DFT results

1. NbPd₆Ga [P4/mmm]: PBEsol volume of the conventional unit cell (Z = 1) 117.4 Å³
2. L12 TiPt₃ [Pm-3m]: r2SCAN conventional cell volume (4 atoms) 60.44 Å³
3. zinc-blende magnesium telluride: HSE06 unit cell volume 270.0 Å³, number of formula units Z 4
4. ordered CdTe₀.₅Se₀.₂₅S₀.₂₅ [I-4]: r2SCAN cell volume V (16 atoms) 494.2 Å³
5. RhPdAgIn [F-43m]: MACE-MPA-0 (machine-learned potential) conventional cell volume 268.9 Å³, number of atoms in the cell 16
6. AlCo3 [Pm-3m]: PBEsol volume of the unit cell (Z = 1) 44.28 Å³
7. GaBP2 [P-4m2]: PBEsol volume of the unit cell 61.88 Å³, number of formula units Z 1
8. CuIn₃P₂Te₂ [P-4m2]: r2SCAN unit-cell volume (Z = 1) 223.5 Å³
9. PtNi₂ [C2/m]: PET-OMat-S (machine-learned potential) unit cell volume 150.4 Å³, number of atoms in the cell 12
10. Li₂AgSb [Fm-3m]: RPBE conventional cell volume (Z = 4) 298.0 Å³
11. Pt₃TeO₂Se₃ [Cm]: r²SCAN+rVV10 unit-cell volume 342.9 Å³, number of formula units Z 2, volume per atom 19.05 Å³
12. ordered Cd₀.₄Hg₀.₄Zn₀.₂Se₀.₆S₀.₄ [Cm]: PET-OMat-S (machine-learned potential) unit cell volume (20 atoms) 545.9 Å³
13. VS₂ (vanadium disulfide) [R3m]: rev-vdW-DF2 conventional cell volume (hexagonal axes, 18 atoms) 297.7 Å³, volume per atom 16.54 Å³
14. ordered CsCaAs₀.₂₅P₀.₂₅Sb₀.₅ [Aem2]: PBEsol volume of the conventional unit cell (48 atoms) 1844 Å³
15. LaYFe2Rh2GeSi3 [P4mm]: r2SCAN unit cell volume 169.8 Å³, number of formula units Z 1
16. ScRhCu₂ [I4/mmm]: PET-OMat-S (machine-learned potential) unit-cell volume 114.5 Å³, number of formula units Z 2
17. Tl₂Sn₂TaO₅ [P2₁/c]: r2SCAN unit-cell volume 1403 Å³, number of formula units Z 8, volume per atom 17.54 Å³
18. MnHf3N3 [P4/nmm]: r2SCAN unit cell volume (14 atoms) 167.4 Å³
19. HfVF₆ [Fm-3m]: r2SCAN volume of the conventional unit cell 536.3 Å³, number of atoms in the cell 32, volume per atom 16.76 Å³
20. LiCdVO₄ (lithium cadmium vanadate) [Pc]: r2SCAN unit cell volume 199.6 Å³, number of formula units Z 2
21. BaPbTi₂O₆ [I4mm]: MACE-MPA-0 (machine-learned potential) (remark: doubtful: it relaxed to a cell whose proportions differ from the given one's by over 8%) cell volume 277.1 Å³, number of formula units Z 2
22. Ba₂OsH₆ [Fm-3m]: r2SCAN unit cell volume (36 atoms) 523.1 Å³
23. ZnHfS₂O [Cc]: MACE-MPA-0 (machine-learned potential) unit cell volume (Z = 4) 351.5 Å³
24. CuRh [P4/mmm]: PET-OMAD-S (machine-learned potential) unit cell volume (2 atoms) 25.08 Å³
25. YPdSi₂ [R-3m]: MACE-MPA-0 (machine-learned potential) unit-cell volume (hexagonal axes) 216.6 Å³, number of formula units Z 3, volume per atom 18.05 Å³
26. Cu₂SiTe₃ [Cm]: PBEsol cell volume 304.8 Å³, number of formula units Z 2
27. Ti6CuRhPt4 [Cmmm]: PBEsol (remark: doubtful: it relaxed to a cell whose proportions differ from the given one's by over 8%) conventional cell volume 352.4 Å³, number of formula units Z 2
28. ordered IrSe₁.₅Te₀.₅ [P3m1]: PBE+D3(BJ) unit cell volume 126.3 Å³, number of atoms in the cell 6, volume per atom 21.06 Å³
29. HfTa₂Mo₂C₅ [C2/m]: PBE volume of the conventional unit cell (Z = 2) 223.1 Å³
30. Sr₇Cu₄Tc₆O₂₁ [P-1]: r²SCAN+U volume of the conventional unit cell (76 atoms) 965.2 Å³, volume per atom 12.70 Å³
31. MnVAs₂Br₂ [Pm]: PBEsol unit-cell volume (6 atoms) 120.7 Å³
32. V₂CO [R3m]: PET-OMAD-S (machine-learned potential) volume of the unit cell (hexagonal axes) 105.3 Å³, number of atoms in the cell 12